First-principles data

orthorhombic (HBr)(HI)₂ [Cmc2₁] by r²SCAN+rVV10 → cell volume V 622.8 Å³, number of atoms in the cell 24
orthorhombic BaSrCdAs₂ [Cmc2₁] by HSEsol → cell volume V 591.0 Å³, number of atoms in the cell 20, volume per atom 29.55 Å³
Pd5In [R32] by r²SCAN+SOC → cell volume (hexagonal axes) 281.2 Å³, number of atoms in the cell 18
CSi2 [Cm] by PET-MAD-S 1.6 (machine-learned potential) → cell volume V 309.2 Å³, number of formula units Z 8
tetragonal HfZr₂TiO₈ [I4̄] by DFT-PBEsol → conventional cell volume 260.1 Å³, number of atoms in the cell 24, volume per atom 10.84 Å³
thoreaulite (SnTa₂O₆) by DFT (r2SCAN) → unit-cell volume 466.9 Å³, number of atoms in the cell 36
orthorhombic VW₂NbO₈ [Pmmm] by DFT-PBEsol (remark: doubtful) → volume of the unit cell 130.4 Å³, number of atoms in the cell 12
monoclinic CdPbSi₂O₇ [C2] by PBE+D3(BJ) → cell volume V 280.6 Å³, number of atoms in the cell 22, volume per atom 12.76 Å³
Cu2InAlS2Se2 [P1] by hybrid DFT (HSE06) → unit cell volume 173.2 Å³, number of formula units Z 1
InGa2PAs2 [P3m1] by DFT-PBEsol → volume of the conventional unit cell (Z = 1) 141.4 Å³
monoclinic GeSn₅N₈ [Pm] by MACE-MPA-0 (machine-learned potential) → unit cell volume (14 atoms) 228.3 Å³
orthorhombic PdPt₃Si₄ [Amm2] by DFT-PBEsol → unit cell volume (16 atoms) 228.0 Å³, volume per atom 14.25 Å³
ScMo2B2 [P4/mbm] by DFT (r2SCAN) → cell volume 118.9 Å³, number of formula units Z 2
orthorhombic Ni₆Cu₂Zn [Fmmm] by PET-OMat-S (machine-learned potential) → volume of the unit cell (36 atoms) 403.6 Å³, volume per atom 11.21 Å³
tetragonal TaVSe₅ [I4mm] by DFT-PBE → cell volume V 530.6 Å³, number of atoms in the cell 14, volume per atom 37.90 Å³
orthorhombic KFeO₂ [Pbca] by PBE+D3 → volume of the unit cell (Z = 16) 986.9 Å³
tetragonal PbSnO₂ [P4mm] by rVV10 → unit cell volume (Z = 1) 78.27 Å³
monoclinic Ga₂AlSb₃ [Cm] by DFT-PBEsol → conventional cell volume 692.3 Å³, number of atoms in the cell 24
monoclinic MnAu₂ [C2/m] by DFT-PBEsol → volume of the conventional unit cell 192.4 Å³, number of formula units Z 4
hexagonal Ca₂Ir₉B₆ [P6/mmm] by DFT (r2SCAN) → unit cell volume (Z = 1) 234.8 Å³
monoclinic Ir₂PdNiGe₄ [Pm] by vdW-DF-cx → volume of the conventional unit cell 122.8 Å³, number of atoms in the cell 8
orthorhombic Ta₄Pd [Fmmm] by DFT-PBEsol → cell volume 339.6 Å³, number of atoms in the cell 20, volume per atom 16.98 Å³
orthorhombic CuSbS₃ [Pnma] by hybrid DFT (HSE06) → unit-cell volume (Z = 4) 486.0 Å³
HfNiSi [P4/nmm] by DFT (r2SCAN) → volume of the unit cell 87.87 Å³, number of formula units Z 2